Calculated properties

Crystal, Space group, Theory, Remark, Formation energy per atom [eV atom⁻¹]
orthorhombic Sc2ZrZnCu2Al3, Amm2, r²SCAN+SOC, -, -0.5
Pb3SnSe4, P4/mmm, MACE-MPA-0 (machine-learned potential), -, -0.5
hexagonal CaZnPH, P63mc, r²SCAN, -, -0.8
rhombohedral ScZn3GaSe6, R3m, r²SCAN+D3(BJ), -, -1.0
triclinic CrVO3, P1, r²SCAN+U, -, -2.4
orthorhombic Sc2Co2MnFeGe4, C222, MACE-MPA-0 (machine-learned potential), not the ground state, -0.5
Fr4AuI3, Cmmm, r²SCAN+rVV10, -, -1.3
orthorhombic Lu3TaO7, C2221, r²SCAN, -, -3.7
tetragonal CaLa3Ga4, P4/mmm, r²SCAN, -, -0.6
CrReO6, P4/mmm, WC, doubtful: it includes the strain energy of another functional's geometry, -1.6
monoclinic ScAlN2, P2/m, PET-OMAD-S (machine-learned potential), -, -1.6
rhombohedral GaAlBi2, R3m, PBEsol+D3, doubtful: it includes the strain energy of another functional's geometry, 0.1
tetragonal NaCuC2, P4/mmm, r²SCAN, -, 0.3
Ba2TiSnO6, Fm-3m, r²SCAN, -, -2.9
rhombohedral Ca3Au4, R-3, r²SCAN+rVV10, -, -0.8
tetragonal In3Ga, I4/mmm, GGA-PBEsol, -, 0.0
orthorhombic Mg3In2Sn, Cmmm, r²SCAN, -, -0.1
orthorhombic AuCu4NiSn2, Amm2, SevenNet-0 (machine-learned potential), -, 0.0
Nb4NiGe, P4/mcc, r²SCAN, -, -0.3
monoclinic Ca2Cu3Si, Cm, r²SCAN, -, -0.3
hexagonal Sc3RuIn3Sn2, P-62m, r²SCAN, -, -0.5
monoclinic CsPdSe, C2/m, r²SCAN+rVV10, -, -0.8
hexagonal SrCu6Ga4, P-6m2, r²SCAN, -, -0.2
Al5BiP4, R-3m, r²SCAN+rVV10, -, -0.3